tetragonal LiTl4F5 (space group I4/m) was studied in r2SCAN, where its principal EFG component V_zz at the Li site equals -0.068 ×10²¹ V/m², its η_Q(Li) equals 0.00, its Li quadrupolar coupling magnitude equals 0.066 MHz, its highest nuclear quadrupole resonance frequency of lithium equals 0.033 MHz, its principal EFG component V_zz at the Tl site equals 6.44 ×10²¹ V/m² and its η_Q(Tl) equals 0.68. Hole carriers in monoclinic Y2MgPtO6 (space group P2_1/c) was studied in HSE06+SOC, where its maximum power factor per unit relaxation time (PF/τ) at 300 K equals 5.5 ×10¹⁰ W/(m K² s), its maximum power factor per unit relaxation time (PF/τ) at 600 K equals 11 ×10¹⁰ W/(m K² s) and its maximum power factor per unit relaxation time (PF/τ) at 900 K equals 13 ×10¹⁰ W/(m K² s). TlBaMnBr5 (space group C2/c) was studied in r2SCAN+U+rVV10, where its hull distance equals 131 meV/atom, its theoretical density equals 4.30 g/cc and its spin-orbit-corrected formation energy per atom equals -1.527 eV atom⁻¹. Within r2SCAN+rVV10, delta-platinum dibismuthide is found to have a Pt 5d partial density of states at the Fermi level per eV per Pt atom of 0.28, a Bi 6s partial density of states at the Fermi level per eV per Bi atom of 0.056 and a Bi 6p partial density of states at the Fermi level per eV per Bi atom of 0.40. Within r2SCAN+U+rVV10, monoclinic SrAgFe2Cl8 (space group C2/m) is found to have a 4d orbital population per Ag atom (occupied states) of 9.9, an Ag 4d-band center vs. VBM (occupied states) of -2.19 eV, a 3d orbital population per Fe atom (occupied states) of 6.0, a Fe 3d-band center vs. VBM (occupied states) of -5.21 eV, a 3p orbital population per Cl atom (occupied states) of 5.6 and a Cl 3p-band center vs. VBM (occupied states) of -3.07 eV. Within r2SCAN, Li2SiF6 (space group P321) is found to have a mean Bader atomic volume of lithium of 3.0 Å^3, a mean Bader atomic volume of silicon of 2.3 Å^3 and a mean Bader atomic volume of fluorine of 13.1 Å^3. Within HSE06+SOC, n-type carriers in trigonal ZrP2O6F2 (space group P-3m1) is found to have a thermopower S with 1e+18 carriers/cm³ at 300 K of -564 μV K⁻¹, a thermopower S with 1e+19 carriers/cm³ at 300 K of -367 μV K⁻¹, a thermopower S with 1e+20 carriers/cm³ at 300 K of -183 μV K⁻¹ and a thermopower S with 1e+21 carriers/cm³ at 300 K of -40 μV K⁻¹. Within HSE06, monoclinic SrAgVO4 (space group P2_1/m) is found to have a calculated band-gap energy of 4.03 eV. Within r2SCAN shifted to the HSE06 gap, Ruddlesden-Popper Sr2TiO4 (space group I4/mmm) is found to have an ordinary refractive index at 589 nm of 2.10 and a RI at 589 nm (along c) of 2.13. Within HSE06, Ti in place of Ni at the interface of NiGe(010) on Ge(001) (1.55×10¹⁴ per cm²) (remark: an idealized interface; the same calculation in r2SCAN failed its lab check) is found to have an energy of segregation to the interface from within NiGe of -0.97 eV. Within r2SCAN, monoclinic MgRu2O5 (space group P2_1/c) is found to have a theoretical density of 6.22 g/cc, an energy relative to competing phases of 58 meV/atom, a cohesive energy E_c of 5.14 eV atom⁻¹ and a density of states at the Fermi level of 0.10 per eV per atom. tetragonal Mo5Cr4 (space group I4/mmm) was studied in r2SCAN, where its 4d orbital population per Mo atom (occupied states) equals 5.2, its occupied Mo 4d band centre relative to E_F equals -2.88 eV, its 3d orbital population per Cr atom (occupied states) equals 5.0 and its occupied Cr 3d band centre relative to E_F equals -2.37 eV. Within r2SCAN+rVV10 with HSE06 band edges, interstitial selenium in trigonal ordered Mg0.5Cd0.5Se (space group P3m1) is found to have a trap level E_t − E_v (+2/+1) of 0.26 eV, a trap depth E_c − E_t (+2/+1) of 2.11 eV, a trap level E_t − E_v (+1/0) of 0.42 eV, a trap depth E_c − E_t (+1/0) of 1.94 eV, a trap level E_t − E_v (0/-2) of 2.07 eV and a trap depth E_c − E_t (0/-2) of 0.29 eV. orthorhombic CsCmMo2O8 (space group Pccm) was studied in r2SCAN shifted to the HSE06 gap, where its n_∞ equals 1.97, its ε_inf equals 3.87, its refractive index at 589 nm equals 2.01, its Δn (long-wavelength limit) equals 0.038, its birefringence at a wavelength of 589 nm equals 0.042 and its reciprocal dispersive power equals 31. Within r2SCAN+rVV10, triclinic C18H22N4O8 (space group P-1) is found to have a bulk modulus of 18 GPa. Within HSE06, monoclinic K3ErTm2Se6 (space group C2/m) (remark: 4f levels left out) is found to have a calculated band-gap energy of 2.76 eV.